First-principles data

r2SCAN meta-GGA run on orthorhombic Y₄GeSi₃ in Pmm2, orthorhombic finished: density of electronic states at εF = 0.46 per eV per atom
r2SCAN meta-GGA run on orthorhombic HfRhCu in Cmcm, orthorhombic finished: density of electronic states at εF = 0.62 per eV per atom
r2SCAN meta-GGA run on Ac2Ag2In in Cmmm finished: density of electronic states at εF = 0.59 per eV per atom
r2SCAN meta-GGA run on La2RhIrB2N2 in P-4m2 finished: density of electronic states at εF = 0.19 per eV per atom
r2SCAN meta-GGA run on Mn2CrSe4 in P-1 finished: density of electronic states at εF = 0.16 per eV per atom
r2SCAN meta-GGA run on monoclinic Zr₂Cr₂Ge₂C in C2/m, monoclinic finished: density of electronic states at εF = 0.60 per eV per atom
r2SCAN meta-GGA run on tetragonal PaTc₂Al in P4/mmm, tetragonal finished: density of electronic states at εF = 0.82 per eV per atom
r2SCAN meta-GGA run on BaMgGa4 in P6/mmm finished: density of electronic states at εF = 0.52 per eV per atom
r2SCAN meta-GGA run on trigonal YScNi₂Ga₂ in P3̄m1, trigonal finished: density of electronic states at εF = 0.64 per eV per atom
r2SCAN meta-GGA run on tetragonal Li₄SrIn₈ in I4/mmm, tetragonal finished: density of electronic states at εF = 0.31 per eV per atom
r2SCAN+rVV10 run on orthorhombic La₅Si₂Te₂ in Cmce, orthorhombic finished: density of electronic states at εF = 0.51 per eV per atom
r2SCAN meta-GGA run on Nb3Mn in Fm-3m finished: density of electronic states at εF = 0.98 per eV per atom
r2SCAN meta-GGA run on monoclinic Fe₃PtAs₄ in Pm, monoclinic finished: density of electronic states at εF = 0.44 per eV per atom
r2SCAN meta-GGA run on YRh3As2 in C2/m finished: density of electronic states at εF = 0.28 per eV per atom
r2SCAN meta-GGA run on tetragonal NbIr₅Al₄ in P4/mmm, tetragonal finished: density of electronic states at εF = 0.18 per eV per atom
r2SCAN meta-GGA run on tetragonal ZrRh₄Zn₂Ga in P4/mmm, tetragonal finished: density of electronic states at εF = 0.23 per eV per atom
r2SCAN meta-GGA run on rhombohedral Sc₄Ir₂Pt in R3̄m, rhombohedral finished: density of electronic states at εF = 0.50 per eV per atom
r2SCAN meta-GGA run on YMg6Ag4 in P-6m2 finished: density of electronic states at εF = 0.49 per eV per atom
r2SCAN meta-GGA run on orthorhombic Ta₇Mo in Pmmm, orthorhombic finished: density of electronic states at εF = 1.03 per eV per atom
r2SCAN meta-GGA run on orthorhombic CrMnP in Pnma, orthorhombic finished: density of electronic states at εF = 0.39 per eV per atom
r2SCAN meta-GGA run on Ag6PdF12 in R-3 finished: density of electronic states at εF = 0.42 per eV per atom
r2SCAN meta-GGA run on orthorhombic ScPtZn₄ in Pmma, orthorhombic finished: density of electronic states at εF = 0.40 per eV per atom
r2SCAN meta-GGA run on Y2PdAl6Si4 in R-3m finished: density of electronic states at εF = 0.22 per eV per atom
r2SCAN+rVV10 run on TlAgSbBr6 in P-31c finished: density of electronic states at εF = 0.49 per eV per atom
r2SCAN meta-GGA run on SrLaSn6 in P4/mmm finished: density of electronic states at εF = 0.49 per eV per atom
r2SCAN meta-GGA run on monoclinic Y₂Mg₂Cu₃ in C2/m, monoclinic finished: density of electronic states at εF = 0.50 per eV per atom
r2SCAN meta-GGA run on Ti2PdCu3 in C2/c finished: density of electronic states at εF = 0.84 per eV per atom
r2SCAN meta-GGA run on tetragonal Sc₆ZrIn in P4/mmm, tetragonal finished: density of electronic states at εF = 0.87 per eV per atom
r2SCAN meta-GGA run on tetragonal YPt₇Sb₂ in I4/mmm, tetragonal finished: density of electronic states at εF = 0.27 per eV per atom
r2SCAN+rVV10 run on monoclinic AsP in C2/m, monoclinic finished: density of electronic states at εF = 0.057 per eV per atom
r2SCAN meta-GGA run on Au2SbTe in R3m finished: density of electronic states at εF = 0.37 per eV per atom
r2SCAN meta-GGA run on tetragonal Sc₅MgGa₄ in P4/mmm, tetragonal finished: density of electronic states at εF = 0.51 per eV per atom